Within DFT (r2SCAN), Tl2PbMnO6 (R3) is found to have a unit cell volume (hexagonal axes) of 410.1 Å³ and a number of atoms in the cell of 30.
Within DFT (r2SCAN), trigonal HgBi₂ (P3̄m1, No. 164) is found to have a unit cell volume (3 atoms) of 101.5 Å³.
monoclinic Cs₂Po₅ (C2/m, No. 12) was studied in PET-MAD-S 1.6 (machine-learned potential), where its unit cell volume equals 637.4 Å³, its number of formula units Z equals 2 and its volume per atom equals 45.53 Å³.
tetragonal CaInAlSe₄ (I4̄, No. 82) was studied in DFT-PBEsol (remark: doubtful: it relaxed to a cell whose proportions differ from the given one's by over 8%), where its unit cell volume (14 atoms) equals 385.0 Å³ and its volume per atom equals 27.50 Å³.
Within DFT-PBE, MgCd5O6 (P3m1) is found to have a unit cell volume (12 atoms) of 193.7 Å³.
tetragonal La₁₂Mg₃Ni₂ (I4/mmm, No. 139) was studied in DFT (r2SCAN), where its unit cell volume equals 1091 Å³, its number of formula units Z equals 2 and its volume per atom equals 32.10 Å³.
orthorhombic Hf₆Te₃Se (Amm2, No. 38) was studied in r2SCAN+D3(BJ), where its unit cell volume equals 479.0 Å³ and its number of formula units Z equals 2.
Within r2SCAN+rVV10, rhombohedral Pd₃Ag₅ (R3̄m, No. 166) is found to have a unit cell volume (hexagonal axes, 24 atoms) of 383.0 Å³.